First-principles data

Formula & Space group & Case & Functional & Remark & Result \\
\hline
HoCoC2 & Amm2 & - & r²SCAN & - & √⟨u_a²⟩ of Ho at 298 K 0.063 Å; rms displacement of Ho along the b axis at 298 K 0.064 Å; rms displacement of Ho along c at 298 K 0.064 Å; √⟨u_a²⟩ of Co at 298 K 0.074 Å; rms displacement of Co along the b axis at 298 K 0.053 Å; rms displacement of Co along c at 298 K 0.056 Å \\
AgMnO₈P₂(101̄) surface & C2/m & outermost layer O, subsurface O and 2 O, from the bulk band edges & HSE & - & E_vac − E_CBM 7.2 eV \\
C₂MoZr & R3̄m & - & GGA-PBEsol & - & enthalpy of formation -0.6 eV/atom \\
MgVCo4Ga2 & P4/mmm & - & MACE-MPA-0 (machine-learned potential) & without LO-TO splitting & top zone-centre optical mode 333 cm⁻¹ \\
Sc8TiGa2 & C2/m & - & r²SCAN & - & calculated density 3.77 g/cm³ \\
BFeO₄Pb & Pnma & - & r2SCAN+U & - & net magnetization 0.0 μB per atom \\
Ag₃F₇Pd & Cm & - & r²SCAN & - & m_e* 2.80 m_e \\
Hg₅K₉Te₅Tl & P1 & - & r2SCAN+rVV10 & - & shear elastic modulus 8 GPa; modulus of elasticity 22 GPa \\
F-43m LiAlGe(110) on I-42d CuInS2(101) & - & - & r2SCAN+rVV10 with HSE06 band edges & - & E_v(LiAlGe) - E_v(CuInS₂) 1.14 eV; E_c(LiAlGe) - E_c(CuInS₂) 0.275 eV \\
CaClSTl & R3m & isolated sheet, 2 layers & rev-vdW-DF2 & doubtful & E_vac − E_VBM 7.1 eV \\
La3BiO3 & C2/m & electrons & r2SCAN+SOC & The undoped crystal's own electrons and holes change the coefficient by 10 μV/K or more up to 10¹⁸ per cm³ at 600 K and up to 10²⁰ at 900 K, and the second set's often at heavier doping and lower temperature too. Those values, of which some even have their sign reversed, hang on the gap, and on giving electrons and holes the same relaxation time. r2SCAN usually makes a gap too narrow. HSE06 gives these bands a gap of 0.89 eV & Seebeck coefficient S at T = 300 K and doping concentration 1e+18 cm⁻³ -610 μV/K; Seebeck coefficient S at T = 300 K and doping concentration 1e+19 cm⁻³ -413 μV/K; Seebeck coefficient S at T = 300 K and doping concentration 1e+20 cm⁻³ -229 μV/K; Seebeck coefficient S at T = 300 K and doping concentration 1e+21 cm⁻³ -90 μV/K \\
AsP₂Sc₄Se & P2/m & - & r²SCAN & - & ε_2 at 0.5 eV excluding the intraband (Drude) term 2.6; ε_2 at 0.75 eV excluding the intraband (Drude) term 0.87; ε_2 at 1 eV excluding the intraband (Drude) term 2.4; ε_2 at 1.25 eV excluding the intraband (Drude) term 5.1; ε_2 at 1.5 eV excluding the intraband (Drude) term 7.6; ε_2 at 2 eV excluding the intraband (Drude) term 8.6 \\